Simulation summary

Q: What does LDA give for CuVP$_{2}$S$_{6}$ (space group #5)?
A: The unit-cell volume is 354.7 Å³ and the number of formula units Z is 2.

Task: estimate the r2SCAN+rVV10 result for ThRhAs (space group F-43m).
Answer: cell volume V (Z = 4) 271.0 Å³

Task: estimate the r2SCAN result for Zr4FePt (space group I422).
Answer: cell volume 238.2 Å³ and number of formula units Z 2

Q: What does r2SCAN give for Sc3MnAl3Sn2 (space group P-62m)?
A: The unit-cell volume is 176.6 Å³ and the number of formula units Z is 1.